First-principles data

| crystal | space group | theory | Eg^dir (evGW₀) [eV] |
|---|---|---|---|
| Ca6ZrO8 | Fm-3m | evGW0 from r²SCAN | 7.22 |
| tetragonal ordered Ge0.75Si0.25O2 | No. 81 | evGW0 from r²SCAN | 8.19 |
| YAlH6 | R-3m | evGW0 from r²SCAN | 4.70 |